Cr2Al (P-3m1, No. 164)
functional: r2SCAN meta-GGA
interband threshold energy Eib: 0.37 eV
solar absorptance αs (opaque): 47 %
visible light transmittance of a 10 nm film: 17 %
width of the energy range where the principal components of Re ε differ in sign: 0.00 eV
avg. Im ε_inter for λ from 800 to 2500 nm: 24

CuPtAsS2 (Cmc21, No. 36)
functional: r2SCAN meta-GGA
interband threshold energy Eib: 0.57 eV
solar absorptance αs (opaque): 56 %
visible light transmittance of a 10 nm film: 31 %
width of the energy range where the principal components of Re ε differ in sign: 0.00 eV
avg. Im ε_inter for λ from 800 to 2500 nm: 12

Sr2Eu(AsO4)2 (R-3m, No. 166)
functional: r2SCAN meta-GGA
interband threshold energy Eib: 6.44 eV
solar absorptance αs (opaque): 90 %
visible light transmittance of a 10 nm film: 95 %
width of the energy range where the principal components of Re ε differ in sign: 0.00 eV
avg. Im ε_inter for λ from 800 to 2500 nm: 0.05

Ca3Cu2Sn2P4 (P-3m1, No. 164)
functional: r²SCAN+rVV10
interband threshold energy Eib: 1.46 eV
solar absorptance αs (opaque): 61 %
visible light transmittance of a 10 nm film: 30 %
width of the energy range where the principal components of Re ε differ in sign: 0.00 eV
avg. Im ε_inter for λ from 800 to 2500 nm: 0.39

ZrTeS (P63mc, No. 186)
functional: r²SCAN+rVV10
interband threshold energy Eib: 0.47 eV
solar absorptance αs (opaque): 59 %
visible light transmittance of a 10 nm film: 51 %
width of the energy range where the principal components of Re ε differ in sign: 0.00 eV
avg. Im ε_inter for λ from 800 to 2500 nm: 10